Calculated properties

Formula & Symmetry & System & Method & Remark & Defect formation energy [eV] \\
\hline
SrNb$_2$O$_4$ & Pbcm & neutral Sr vacancy defect (Vac$_{Sr}$), in the strontium-rich limit & r²SCAN & - & 3.31 \\
W$_2$Mo$_2$Ir$_3$Pt & Pmm2 & neutral Mo vacancy defect (Vac$_{Mo}$), vs. pure elements, 32 atoms/cell & GGA-PBEsol & - & 3.38 \\
Zr5N5O2 & C2/m & neutral N interstitial, 36-atom cell, from the pure elements & optPBE-vdW & doubtful: it includes the strain energy of another functional's geometry & 2.36 \\
gamma-yttrium pyrosilicate & - & neutral Si vacancy defect (Vac$_{Si}$), in the silicon-rich limit & r²SCAN & - & 14.02 \\
MgZn$_2$S$_2$Se & Cm & neutral S on the Se site (S$_{Se}$), vs. pure elements, 36 atoms/cell & r²SCAN & - & -0.31 \\
Sr2Cu(HSeO3)2(SeO3)2 & P-1 & neutral H vacancy, H-rich & r²SCAN & - & 2.49 \\
LaCoNi & P-6m2 & neutral Co-on-La antisite, 24-atom cell, from the pure elements & HSE & doubtful: it includes the strain energy of another functional's geometry & -4.13 \\
Ga$_3$Al$_3$P$_5$Sb & P3m1 & neutral Ga vacancy defect (Vac$_{Ga}$) (site 1 of 3), vs. pure elements, 36 atoms/cell & PET-OMAD-S (machine-learned potential) & - & 4.02 \\
Ga8Te3SeS4 & P1 & neutral Te interstitial, 32-atom cell, from the pure elements & r2SCAN+D3(BJ) & - & 2.01 \\
Ga2Te3 & Cm & neutral Te vacancy (2-fold site), 35-atom cell, Te-rich & GGA-PBEsol & - & 0.95 \\
Cu2MgSiS4 & Pmn21 & neutral Mg vacancy, Mg-rich & r²SCAN & - & 3.69 \\
ordered Mg$_{0.5}$Cd$_{0.125}$Zn$_{0.375}$O & P1 & neutral Mg vacancy defect (Vac$_{Mg}$) (site 1 of 4), vs. pure elements, 32 atoms/cell & r²SCAN & - & 8.68 \\
Sr3Ru2O7 & Ccce & neutral O vacancy, O-rich & r²SCAN & - & 3.84 \\
ordered HgS$_{0.5}$Se$_{0.5}$ & I$\bar{4}$2d & neutral Hg self-interstitial (Hg$_{i}$), vs. pure elements, 32 atoms/cell & GGA-PBEsol & - & 1.71 \\
ZrCuSi$_2$ & P4/nmm & neutral Cu vacancy defect (Vac$_{Cu}$), in the copper-rich limit & r²SCAN & - & 1.45 \\
Ti$_3$WSi$_8$ & C222 & neutral Si vacancy defect (Vac$_{Si}$) (next to 5 Si, 3 Ti and 2 W), vs. pure elements, 24 atoms/cell & GAM & - & 5.15 \\
CaCuSn & P31m & neutral Ca self-interstitial (Ca$_{i}$), vs. pure elements, 27 atoms/cell & r²SCAN & doubtful: the cell, or its vacuum, may be too small for this result & 2.19 \\
La$_2$Pd$_2$Ge & C2/c & neutral Pd vacancy defect (Vac$_{Pd}$), in the palladium-rich limit & r²SCAN & - & 1.66 \\
K$_2$LaO$_6$I & Fm$\bar{3}$m & neutral O vacancy defect (Vac$_{O}$), vs. pure elements, 40 atoms/cell & r2SCAN+rVV10 & doubtful: it includes the strain energy of another functional's geometry & 2.85 \\
α-titanium monoxide & - & neutral O vacancy defect (Vac$_{O}$), 4i site at (0.18, 0, 0.32), O-rich conditions & r2SCAN+U & - & 6.41 \\
Pt$_6$Ga$_8$Si & R$\bar{3}$ & neutral Pt vacancy defect (Vac$_{Pt}$), vs. pure elements, 30 atoms/cell & GGA-PBEsol & - & 1.94 \\
ordered YSc$_{2.5}$In$_{0.5}$N$_4$ & R3m & neutral Sc vacancy defect (Vac$_{Sc}$) (site 2 of 5), vs. pure elements, 48 atoms/cell & r2SCAN+rVV10 & doubtful: it includes the strain energy of another functional's geometry & 10.40 \\
MoPd$_6$Zn & P4/mmm & neutral Mo on the Zn site (Mo$_{Zn}$), vs. pure elements, 32 atoms/cell & GAM & doubtful: it includes the strain energy of another functional's geometry & 2.86 \\
ordered TiPtGe$_{0.5}$Si$_{0.5}$ & R3m & neutral Ge vacancy defect (Vac$_{Ge}$) (site 2 of 2), vs. pure elements, 48 atoms/cell & rev-vdW-DF2 & doubtful: it includes the strain energy of another functional's geometry & 3.86 \\
VAu$_4$ & I4/m & neutral vanadium vacancy defect (Va$_{V}$), in the vanadium-rich limit & r²SCAN & - & 0.78 \\
ordered Hf$_{1.5}$Zr$_{0.5}$N & C2/m & neutral interstitial H atom (H$_{i}$), vs. pure elements, 36 atoms/cell & mBEEF & doubtful: it includes the strain energy of another functional's geometry & -1.05 \\
hexagonal YGaO$_3$ & P6$_3$cm & neutral Y vacancy defect (Vac$_{Y}$), 4b site (1/3, 2/3, 0.04), Y-rich conditions & r²SCAN & - & 14.42 \\
Mg$_2$ScZn & F$\bar{4}$3m & neutral Mg vacancy defect (Vac$_{Mg}$) (next to 4 Mg and 4 Sc), vs. pure elements, 32 atoms/cell & GGA-PBEsol & - & 0.02 \\
Tl$_5$Se$_2$I & I4/mcm & neutral Tl vacancy defect (Vac$_{Tl}$) (6-fold site), vs. pure elements, 32 atoms/cell & GGA-PBEsol & - & 0.71 \\
Ta$_2$Nb$_4$As$_3$P$_3$ & Cm & neutral Ta vacancy defect (Vac$_{Ta}$) (next to 2 As and 4 P), vs. pure elements, 36 atoms/cell & r2SCAN+SOC & doubtful: it includes the strain energy of another functional's geometry & 3.81 \\
MgZrTa$_2$O$_8$ & P2 & neutral Ta vacancy defect (Vac$_{Ta}$) (site 1 of 2), vs. pure elements, 24 atoms/cell & r2SCAN+D3(BJ) & - & 18.65 \\
Hf$_2$WIrO$_8$ & Cmm2 & neutral Hf vacancy defect (Vac$_{Hf}$) (site 2 of 2), vs. pure elements, 24 atoms/cell & optPBE-vdW & doubtful: it includes the strain energy of another functional's geometry & 7.70 \\